AgCuZnSiTe<sub>4</sub> (space group No. 82) by HSE06 + spin-orbit coupling -> intrinsic S<sub>aa</sub>(600 K) -309 μV/K, intrinsic S<sub>aa</sub>(900 K) -216 μV/K, intrinsic Seebeck coefficient along the c axis at 600 K -221 μV/K, intrinsic Seebeck coefficient along the c axis at 900 K -106 μV/K
ScInTe3 (space group Cmc21) by HSE06 + spin-orbit coupling -> intrinsic S<sub>aa</sub>(600 K) 239 μV/K, intrinsic S<sub>aa</sub>(900 K) 134 μV/K, intrinsic b-axis thermopower at 600 K 829 μV/K, intrinsic b-axis thermopower at 900 K 598 μV/K, intrinsic Seebeck coefficient along the c axis at 600 K -485 μV/K, intrinsic Seebeck coefficient along the c axis at 900 K -308 μV/K
AgBiP<sub>2</sub>S<sub>6</sub> (space group No. 2) by HSE06 + spin-orbit coupling -> Seebeck coefficient α (undoped, direction of maximum σ, T = 900 K) -288 μV/K, S (undoped, second-best conducting axis, 900 K) -730 μV/K, intrinsic Seebeck coefficient along the least conductive principal axis at 900 K -226 μV/K
KCuZrS3 (space group Cmcm) by HSE06 + spin-orbit coupling -> intrinsic S<sub>aa</sub>(900 K) -109 μV/K, intrinsic Seebeck coefficient along the c axis at 900 K 826 μV/K
Sr3GaN3 (space group P63/m) by HSE06 + spin-orbit coupling -> intrinsic S<sub>aa</sub>(900 K) -787 μV/K, intrinsic Seebeck coefficient along the c axis at 900 K -184 μV/K
Ba<sub>2</sub>InSbS<sub>5</sub> (space group No. 36) by HSE06 + spin-orbit coupling -> intrinsic S<sub>aa</sub>(900 K) -475 μV/K, intrinsic Seebeck coefficient along the c axis at 900 K 934 μV/K
KSb2 (space group C2/m) by r2SCAN + spin-orbit coupling (remark: The undoped crystal's own electrons and holes change the coefficient by 10 μV/K or more up to 10¹⁹ per cm³ at 600 K and up to 10²⁰ at 900 K, and the second set's often at heavier doping and lower temperature too. Those values, of which some even have their sign reversed, hang on the gap, and on giving electrons and holes the same relaxation time. r2SCAN usually makes a gap too narrow. HSE06 gives these bands a gap of 0.64 eV) -> S<sub>undoped</sub>(300 K) -375 μV/K, S<sub>undoped</sub>(600 K) -193 μV/K, S<sub>undoped</sub>(900 K) -134 μV/K
CdAl4As4S (space group R3m) by r2SCAN + spin-orbit coupling -> intrinsic S<sub>aa</sub>(900 K) -473 μV/K, intrinsic Seebeck coefficient along the c axis at 900 K -1015 μV/K
AuCl (gold(I) chloride) (space group No. 141) by HSE06 + spin-orbit coupling -> S<sub>undoped</sub>(900 K) -609 μV/K
Bi3SeS3 (space group P21/m) by HSE06 + spin-orbit coupling -> intrinsic Seebeck coefficient along the least conductive principal axis at 300 K -7 μV/K, intrinsic Seebeck coefficient along the least conductive principal axis at 600 K -20 μV/K, intrinsic Seebeck coefficient along the least conductive principal axis at 900 K -37 μV/K
LiRh<sub>2</sub>Si<sub>2</sub> (space group No. 127) by r2SCAN + spin-orbit coupling (remark: The undoped crystal's own electrons and holes change the coefficient by 10 μV/K or more up to 10²¹ per cm³ at 300 K, up to 10²¹ at 600 K and up to 10²¹ at 900 K, and the second set's often at heavier doping and lower temperature too. Those values hang on the overlap, and on giving electrons and holes the same relaxation time. HSE06 gives these bands no gap) -> S<sub>undoped</sub>(300 K) 4 μV/K, S<sub>undoped</sub>(600 K) 5 μV/K, S<sub>undoped</sub>(900 K) 6 μV/K
Ca2InN (space group Cmcm) by HSE06 + spin-orbit coupling -> intrinsic S<sub>aa</sub>(300 K) 15 μV/K, intrinsic S<sub>aa</sub>(600 K) 17 μV/K, intrinsic S<sub>aa</sub>(900 K) 14 μV/K
BiInTe (space group Pnma) by HSE06 + spin-orbit coupling -> intrinsic S<sub>aa</sub>(300 K) -265 μV/K, intrinsic S<sub>aa</sub>(600 K) -215 μV/K, intrinsic S<sub>aa</sub>(900 K) -202 μV/K, intrinsic b-axis thermopower at 300 K -266 μV/K, intrinsic b-axis thermopower at 600 K -91 μV/K, intrinsic b-axis thermopower at 900 K -55 μV/K
Li6Nb2O7 (space group P-1) by HSE06 + spin-orbit coupling -> S<sub>undoped</sub>(900 K) 58 μV/K
ordered GaSb<sub>0.75</sub>As<sub>0.25</sub> (space group No. 121) by HSE06 + spin-orbit coupling -> intrinsic S<sub>aa</sub>(600 K) -339 μV/K, intrinsic S<sub>aa</sub>(900 K) -242 μV/K, intrinsic Seebeck coefficient along the c axis at 600 K -297 μV/K, intrinsic Seebeck coefficient along the c axis at 900 K -193 μV/K
Ag2CdSnTe2Se2 (space group Fmm2) by r2SCAN + spin-orbit coupling (remark: The undoped crystal's own electrons and holes change the coefficient by 10 μV/K or more up to 10¹⁹ per cm³ at 300 K, up to 10²⁰ at 600 K and up to 10²⁰ at 900 K, and the second set's often at heavier doping and lower temperature too. Those values, of which some even have their sign reversed, hang on the gap, and on giving electrons and holes the same relaxation time. r2SCAN usually makes a gap too narrow. HSE06 gives these bands a gap of 0.35 eV) -> intrinsic Seebeck coefficient along the c axis at 300 K -89 μV/K, intrinsic Seebeck coefficient along the c axis at 600 K -96 μV/K, intrinsic Seebeck coefficient along the c axis at 900 K -107 μV/K